Computed values

[r2SCAN] Ti₂MoAl (space group No. 225): C44 = 66.36 GPa, Poisson's ratio (Hill) = 0.335, longitudinal sound velocity vl (polycrystalline) = 6.434 km s⁻¹, speed of sound (shear waves, polycrystal) = 3.202 km s⁻¹, elastic-constant Debye temperature TD = 425.2 K
[r2SCAN] AcIr3Ge2 (space group P6/mmm): nearest-neighbour Ir–Ge distance = 2.52 angstrom, nearest-neighbour Ac–Ge distance = 3.33 angstrom
[r2SCAN] LiBeP (space group No. 129): highest polar longitudinal optical phonon frequency = 638 1/cm
[r2SCAN] NbPd₁₄Ag (space group No. 123), neutral Nb_{Pd} (site 5 of 5), 32 atoms/cell: mean outward relaxation of the nearest neighbours around the defect = -0.019 angstrom, maximum displacement of a host atom from its unrelaxed position = 0.191 angstrom
[r2SCAN] Ba₂₄Sr₁₁ZrO₃₆ (space group No. 47), (011) slab: surface energy = 0.4 J/m²
[r2SCAN] CaMgSi2P4 (space group I-4): highest linear electro-optical (Pockels) coefficient = 1.60 pm/V, (n³r)_max = 40.7 pm/V, maximum electro-optic figure of merit n³r/ε (ε along the field) = 2.43 pm/V
[r2SCAN] Zn₃GaRhO₆ (space group No. 160), absolute temperature 600 K: median free path of the heat carriers = 29 nm, median speed of heat-carrying phonons = 3.1 km s⁻¹, median lifetime of heat-carrying phonons = 9.3 ps
[r2SCAN] LaAs₂P₃ (space group No. 11): nearest-neighbour spacing d(P–P) = 2.22 angstrom, nearest-neighbour As–P distance = 2.30 angstrom, nearest-neighbour La–P distance = 3.01 angstrom
[r2SCAN+rVV10] C₉H₁₀AsNO₄ (space group No. 2): linear pressure coefficient of Eg = -31.2 meV/GPa, computed ∂Eg/∂(ln V) = 0.42 eV, computed volume deformation potential of the minimum direct band gap = 0.49 eV, bulk modulus under hydrostatic loading = 13.4 GPa
[r2SCAN] MoCoP (space group No. 189): single-crystal elastic constant C11 = 463 GPa, single-crystal elastic constant C12 = 188 GPa, single-crystal elastic constant C13 = 175 GPa, single-crystal elastic constant C33 = 414 GPa, single-crystal elastic constant C44 = 151 GPa
[HSE06] Ba₅SrS₂Se₄ (space group No. 12): avg. distance from Ba to its 6 NNs = 3.261 angstrom, avg. distance from Sr to its 6 NNs = 3.200 angstrom
[r2SCAN+rVV10] Ca₄C₃S (space group No. 160): energy above hull (E_hull) = 101 meV atom⁻¹, cohesive energy Ec = 5.09 eV atom⁻¹, crystal density = 2.23 g/cm³
[r2SCAN+rVV10 with HSE06 band edges] Fm-3m LiF(100)/Cmce Ba₂PdF₆(100) junction: valence band offset ΔEv (positive if lower in Ba₂PdF₆) = -1.62 eV, conduction band offset ΔEc (positive if lower in Ba₂PdF₆) = 6.20 eV
[r2SCAN+U] KNa2BaFeTi3Si4O18 (space group P1): magnitude of e²qQ/h at the Ba site = 32.0 MHz, highest zero-field quadrupole resonance frequency of the Ba nuclei = 16.9 MHz, electric field gradient (EFG) Vzz at iron nuclei = 6.33 ×10²¹ V/m², EFG asymmetry parameter η at the Fe site = 0.53
[the Boltzmann equation for a metal (on r2SCAN's electron-phonon coupling, with PBEsol's spin-orbit correction)] CaHf3N4 (space group Pm-3m), spin-orbit: if heavy: resistivity due to electron-phonon scattering at 300 K = 18.30 micro-ohm cm, minimum over directions of the phonon-limited resistivity ρ at 300 K (r2SCAN, with SOC correction if any) = 18.30 micro-ohm cm, maximum-to-minimum directional resistivity ratio from r2SCAN with any spin-orbit coupling correction = 1.00, electron mean free path λ at 300 K (r2SCAN, with any SOC correction) = 6.9 nm, electron Drude lifetime τD at T = 300 K from r2SCAN, with spin–orbit correction if any = 6.4 fs, electrical resistivity of a square nanowire 8 nm wide at 300 K (r2SCAN, with any SOC correction) = 27.1 micro-ohm cm
[mBEEF] Ca₂PdCuP₂ (space group No. 187), Zr_{Ca}, 1/18 substitution (remark: doubtful: it includes the strain energy of another functional's geometry): substitution energy E_sub = 0.3 eV
[r2SCAN+U] Rb₂MgCrF₆ (space group No. 139): avg. Bader charge (Rb) = 0.90 e, avg. Bader charge (Mg) = 1.79 e, avg. Bader charge (Cr) = 1.61 e, avg. Bader charge (F) = -0.87 e
[r2SCAN] LiEuMo2O8 (space group P2/c): atomic volume = 12 Å3/atom
[MACE-MPA-0 (machine-learned potential)] VInSbF₆ (space group No. 143) (remark: without LO-TO splitting): highest optical phonon frequency at Γ = 416 1/cm
[r2SCAN] melt-quenched amorphous Si₇₁H₂₀O₉ (density 2.176 g/cm³) (remark: a learned potential made the glass): ε(0) = 11.776
[r2SCAN+D3(BJ)-ATM] gallium(II) sulfide (space group No. 166), vanadium dopant on a S site, doped with 12.5% vanadium (remark: doubtful: the moment doesn't fit the electron count, so bands are partly filled on this k-mesh): net spin magnetisation per cell = 2.44 μB, maximum site-projected spin moment = 2.342 μB
[phonons alone in r2SCAN, at 300 K] LaRhGa₄ (space group No. 63): electron mean free path λ at 300 K (r2SCAN, with any SOC correction) = 6.6 nm, resistivity due to electron-phonon scattering at 300 K = 27.54 micro-ohm cm
[r2SCAN] Ba₂AuAl₃ (space group No. 69): Ba 5d projected DOS at the Fermi level (states/eV per Ba atom) = 0.88, Au 5d projected DOS at the Fermi level (states/eV per Au atom) = 0.11, Al 3p projected DOS at the Fermi level (states/eV per Al atom) = 0.97
[HSE06] Ca4MgGa3 (space group P4/mmm), Hg substituting for Ga (site 1 of 3), 1 in 12: DOS within ~0.4 eV of EF = 0.381 states/eV per atom
[SevenNet-0 (machine-learned potential)] WFe₅ (space group No. 189), using the WNi₅ cell parameters: lowest zone-centre optic mode frequency (negative when imaginary) = 113.3 1/cm
[optPBE-vdW] Ra₃CaO₄ (space group No. 65): formation energy from the elements = -2.6 eV atom⁻¹
[r2SCAN+rVV10] Sr4GeAs4 (space group P42/nmc): conduction-band effective mass = 0.60 m₀
[r2SCAN+rVV10] Tl₂ZnSnBr₆ (space group No. 148): energy above hull (E_hull) = 70 meV atom⁻¹, cohesive energy Ec = 2.76 eV atom⁻¹, crystal density = 5.69 g/cm³, formation energy per atom including spin-orbit coupling = -0.843 eV atom⁻¹
[r2SCAN] Rh2CrSb (space group I4/mmm): imaginary part of the interband dielectric function at 3 eV = 16, imaginary part of the interband dielectric function at 5 eV = 8.7
[HSE06] K₃PaSn₂S₆ (space group No. 12), Sn_{K}, 4g site at (0, 0.32, 0) (remark: further charges may be stable): (+1/0) donor level above the valence band = 1.25 eV, (+1/0) donor level below the conduction band = 0.81 eV
[HSE06] Ba₃Ti₂NbO₉ (space group No. 164): computed energy gap = 0.0 eV
[r2SCAN] Sr₂Cu₂CoO₂S₂ (space group No. 139), neutral V_{O}, in the oxygen-rich limit: formation energy before geometry optimization = 5.25 eV, variation of the total magnetic moment = 0.0 μB